At the r2SCAN level, As1 Ga1 O6 Sn1 in No. 163 (at 300 K) shows a third-order force as a percentage of the second-order force for classical thermal displacements of 12, a percentage contribution of four-phonon processes to the scattering of heat-carrying phonons of 2 and a wave-like tunneling share of κ$_L$ in percent of 2.
At the r2SCAN level, Sr2Ca3Ga4 in P21/c shows a density of states at the Fermi level of 0.69 per eV per atom.
At the r2SCAN level, O4 Pt2 Y1 in No. 88 shows an ε$_2$ at 3 eV excluding the intraband (Drude) term of 0.86 and an ε$_2$ at 5 eV excluding the intraband (Drude) term of 3.2.
According to r²SCAN+rVV10, In7AlP8 in F-43m has an In 5s PDOS per atom integrated over occupied states of 1.0, a band center ε_5s − E$_{VBM}$ of occupied In states of -6.02 eV, an In 5p PDOS per atom integrated over occupied states of 1.7, an Al 3p PDOS per atom integrated over occupied states of 1.7, a P 3p PDOS per atom integrated over occupied states of 3.9 and a band center ε_3p − E$_{VBM}$ of occupied P states of -2.57 eV.
According to r2SCAN, Ce1 Ge4 Rh6 in No. 187 (remark: metallic, and in good metals electrons carry most of the heat) has a Pugh's ductility index (B/G) of 2.32, a longitudinal sound velocity of 5.42 km s⁻¹, a transverse speed of sound of 2.83 km s⁻¹, a Debye velocity of 3.17 km s⁻¹, a Debye temperature T$_D$ of 378 K and a theoretical minimum κ$_L$ of 0.99 W/(m·K).
According to r2SCAN, the (010) face of bismuth tantalate (BiTaO$_4$) in No. 30 (terminated by O over O and BiTa) has an outward relaxation of surface O atoms relative to the slab center of -0.25 Å.
At the r2SCAN level, As1 Na2 S2 in No. 12 shows a hyperbolic spectral bandwidth Δ(ħω) of 1.94 eV and a mean imaginary part of the interband dielectric function from 800 to 2500 nm of 0.26.
At the r²SCAN+rVV10 with HSE06 band edges level, orthorhombic ZnSb(001) deposited on cubic Ar(111) shows a valence-band edge of ZnSb above that of Ar of 6.48 eV.
According to HSEsol, Hg4 Mg1 Se4 Te1 in No. 44 has a calculated VBM–CBM gap of 0.2 eV.
At the r²SCAN+rVV10 level, BiMnIn2Se6 in C2/c shows a bismuth electric field gradient (V$_{zz}$) of 2.81 ×10²¹ V/m², a quadrupole asymmetry parameter for bismuth of 0.67, a size of the Bi NMR quadrupolar coupling C$_Q$ of 28.6 MHz, a highest pure quadrupole resonance frequency of bismuth of 4.59 MHz, a manganese electric field gradient (V$_{zz}$) of -0.46 ×10²¹ V/m² and a quadrupole asymmetry parameter for manganese of 0.05.
At the r2SCAN level, Ag1 As1 Se1 in No. 4 shows a shortest As–Se bond length of 2.42 Å and a shortest Ag–Se bond length of 2.57 Å.
According to r²SCAN+rVV10, Cl5 Rb2 Tl1 Zn1 in No. 140 has an energy above the ground-state hull of 20 meV per atom, a cohesive energy of the solid of 3.16 eV/atom, a D$_{calc}$ of 3.97 g/cm^3 and a SOC-corrected formation energy of -1.780 eV/atom.
According to r²SCAN+SOC, L11 NiCu in No. 166 has a Ni orbital moment for magnetization along the c axis of 0.042 Bohr magnetons and an orbital moment per Ni atom (M ∥ a) of 0.032 Bohr magnetons.
When Ti3O5 (C2/m) is measured, the cohesive energy is 6.5978 eV per atom (monoclinic, 0 K) and the density is 4.24 g/cm³ (monoclinic, X-ray density). According to r2SCAN, Ti3O5 in C2/m has an energy above the ground-state hull of 11 meV per atom, a cohesive energy of the solid of 6.75 eV/atom and a D$_{calc}$ of 4.04 g/cm^3.
At the PBEsol level, the (11-20) surface of CsScCdCl6 in P312 (13.3 Å film) shows a surface IP of 7.3 eV.
At the HSE06 level, Ag4 Au1 in No. 87 (at 2.5 GPa) shows a V/N of 17 Å3/atom.
At the r²SCAN+U level, Cu1 F6 Na2 Ni1 in No. 14 shows an energy separation to the next valence band of the same spin of 0.45 eV.
At the r²SCAN+rVV10 level, Ag3 F6 S1 in No. 36 shows an optical reflectivity R at 450 nm of 21 %, an optical reflectivity R at 550 nm of 17 %, an optical reflectivity R at 633 nm of 14 % and an optical reflectivity R at 650 nm of 13 %.
According to r2SCAN, Au6 Sc2 Zr1 in No. 12 has an ε$_1$ at 633 nm of 3.2 and an imaginary part of the relative permittivity at 633 nm of 17.
At the r²SCAN+U level, CrP2O7 in C2 shows a shortest P–O bond length of 1.51 Å and a shortest Cr–O bond length of 1.88 Å.
According to r2SCAN, B4 Ca1 Co4 La1 in No. 123 (remark: metallic, and in good metals electrons carry most of the heat) has a Pugh's ductility index (B/G) of 1.44, a longitudinal sound velocity of 6.34 km s⁻¹, a transverse speed of sound of 3.81 km s⁻¹, a Debye velocity of 4.21 km s⁻¹, a Debye temperature T$_D$ of 536 K and a theoretical minimum κ$_L$ of 1.4 W/(m·K).
According to r2SCAN, Ge4 La2 Mn1 in No. 38 has a stiffness coefficient c$_{11}$ of 126 GPa, a stiffness coefficient c$_{13}$ of 56.4 GPa, a stiffness coefficient c$_{22}$ of 119 GPa, a stiffness coefficient c$_{23}$ of 49.9 GPa, a stiffness coefficient c$_{33}$ of 105 GPa and a stiffness coefficient c$_{44}$ of 44.5 GPa.
At the r2SCAN level, Al1 Fe4 Ge1 O8(110) in No. 198 shows a specific surface energy of 1.1 J/m2.
At the r²SCAN shifted to the HSE06 gap level, K1 O6 Rh1 Sr3 in No. 167 shows a real part of the refractive index at 589 nm with the electric field perpendicular to c of 1.83 and a refractive index n$_c$ at 589 nm of 1.51.